Calculated properties

Formula; Space group; Theory; Splitting of the top two valence bands [eV]
BiScO3; P21/c; r2SCAN; 0.00
Na2CeO3; C2/m; r2SCAN; 0.01
NaBi2SbO6; R3; r2SCAN; 0.21
Ca(BF4)F; C2/c; r2SCAN; 0.00
C16H40As2N2Se6; P-1; r2SCAN+rVV10; 0.09
CoVO4; Cmcm; r2SCAN+U; 0.29
C8H9BrO2; Pnma; r2SCAN+rVV10; 0.00
RaSbO2I; Cmcm; r2SCAN+rVV10; 0.78
InSbO3; R3m; r2SCAN; 0.26
CaB3O3(OH)5·H2O; P-1; r2SCAN+rVV10; 0.00
C10H5ClO3; P-1; r2SCAN+rVV10; 0.25
Sr6PN2Cl3; C2/m; r2SCAN+rVV10; 0.00
Ba3Sr3Mo2N8; P212121; r2SCAN; 0.00
HgIn2Se4; I-4; r2SCAN+rVV10; 0.00
Cs2B4O5(OH)4·H2O; P-1; r2SCAN; 0.00
KUSbO6; Ima2; r2SCAN; 0.01
GaPSe2S2; P1; r2SCAN+rVV10; 0.51
Sr3UO6; P21/c; r2SCAN; 0.00
blödite-type Na2Zn(SO4)2·4H2O; -; r2SCAN; 0.00